{"formula": "Fe₂CoAl₅", "sg": "P4/mmm, tetragonal", "case": "double counting: fixed, bands: pbesol, kelvin: 600", "xc": "PBEsol+DMFT at 600 K with a fixed double counting", "magnetic ions' share of the states at the poorer edge of the gap by DMFT, taken as 0 if there is no gap or a wide band sets it [%]": 0.00}
{"formula": "MnIr", "sg": "P6̄m2, hexagonal", "case": "double counting: fixed, bands: r2scan, kelvin: 600", "xc": "r2SCAN+DMFT at 600 K with a fixed double counting", "magnetic ions' share of the states at the poorer edge of the gap by DMFT, taken as 0 if there is no gap or a wide band sets it [%]": 0.00}
{"formula": "CoPdSi", "sg": "P-62m", "case": "double counting: fixed, bands: pbesol, kelvin: 600", "xc": "PBEsol+DMFT at 600 K with a fixed double counting", "magnetic ions' share of the states at the poorer edge of the gap by DMFT, taken as 0 if there is no gap or a wide band sets it [%]": 0.00}
{"formula": "V₇Mn₈Si", "sg": "R3m, rhombohedral", "xc": "PBEsol+DMFT at 600 K with a fixed double counting", "magnetic ions' share of the states at the poorer edge of the gap by DMFT, taken as 0 if there is no gap or a wide band sets it [%]": 0.00, "mean lasting moment of the Mn atoms by DMFT [μB]": 0.80}
{"formula": "cubic SrTcO₃", "case": "double counting: following, bands: pbesol, kelvin: 600", "xc": "PBEsol+DMFT at 600 K", "magnetic ions' share of the states at the poorer edge of the gap by DMFT, taken as 0 if there is no gap or a wide band sets it [%]": 70}
{"formula": "Sm₂Mn₂Co₁₅", "sg": "R3̄m, rhombohedral", "case": "j: 0.5, double counting: fixed, bands: r2scan, kelvin: 600", "xc": "r2SCAN+DMFT at 600 K with J = 0.5 eV and a fixed double counting", "remark": "4f levels left out", "magnetic ions' share of the states at the poorer edge of the gap by DMFT, taken as 0 if there is no gap or a wide band sets it [%]": 0.00}